r²SCAN predicts that Y4Mg3Cd (P4/mmm) has a lowest plasmon excitation energy of 11.73 eV, a plasmonic figure of merit −ε′/ε″ at 633 nm of 0.08, a fraction of incident sunlight absorbed by an opaque specimen of 46 % and a visible light transmittance of a 10 nm film of 29 %.